Computed values

| Crystal | Symmetry | Functional | Result |
|---|---|---|---|
| tetragonal KHF2 | No. 140 | RPBE | volume of the conventional unit cell 252.3 Å³; number of formula units Z 4 |
| trigonal YZrRe4 | No. 164 | DFT-PBE | volume of the conventional unit cell (12 atoms) 217.9 Å³ |
| monoclinic LuTaO4 | No. 12 | SevenNet-0 (machine-learned potential) | volume of the conventional unit cell (24 atoms) 358.9 Å³; volume per atom 14.95 Å³ |
| rhombohedral Na4Pm3TbS8 | No. 166 | DFT (r2SCAN) | volume of the conventional unit cell (hexagonal axes, 48 atoms) 1140 Å³; volume per atom 23.76 Å³ |
| Li2CrTiO4 | Imma | r2SCAN+rVV10 | volume of the conventional unit cell (Z = 4) 280.3 Å³ |
| trigonal AcFeO6I | No. 149 | DFT (r2SCAN) | volume of the conventional unit cell (9 atoms) 130.0 Å³ |
| Cu2Bi2HfO4SeS | Cmcm | DFT-PBEsol | volume of the conventional unit cell 642.9 Å³; number of atoms in the cell 44 |
| tetragonal HfTi2Zn3 | No. 123 | HSEsol | volume of the conventional unit cell (6 atoms) 94.36 Å³; volume per atom 15.73 Å³ |